Calculated properties

NiMnCr2O6 (#146) was studied in r²SCAN+U, where its hole effective mass mh* in the (001) plane equals 8.2 mₑ and its c-axis hole mass mh,c equals 9.8 mₑ.
Pu(OH)2Br (#11) was studied in r²SCAN+U, where its average Pu Bader charge equals 2.18 e, its average O Bader charge equals -1.30 e, its average H Bader charge equals 0.57 e and its average Br Bader charge equals -0.73 e.
CoBe (Pm-3m) was studied in r2SCAN, where its position of the reflectivity dip equals 670 nm and its reflectance at the dip minimum equals 50 %.
CsAuPuSe3 (Cmcm) was studied in r²SCAN+rVV10, where its volume equals 30 Å^3/atom.
Within r²SCAN+U, Al4VO7 (#63) is found to have a net spin moment of 0.0 μ_B/atom.
La2Pt4Sn3Ge (#115) was studied in r2SCAN, where its position of the reflectivity dip equals 430 nm and its reflectance at the dip minimum equals 35 %.
Within r²SCAN+U, LiFeGe2O6 (#15) is found to have a Li RMS displacement per axis at 0 K of 0.095 Å, a Fe RMS displacement per axis at 0 K of 0.039 Å, a Ge RMS displacement per axis at 0 K of 0.036 Å and an O RMS displacement per axis at 0 K of 0.055 Å.
Within r²SCAN+rVV10 and r²SCAN, InPSeS3 (#1) is found to have a main Raman peak position of 212 cm⁻¹, a percent area of the most intense Raman band of 22, an absolute Raman efficiency of the dominant peak of 1500 ×10⁻⁹ per cm per sr, a total Raman efficiency S_tot of 6800 ×10⁻⁹ per cm per sr and an average electronic permittivity εel of 5.63.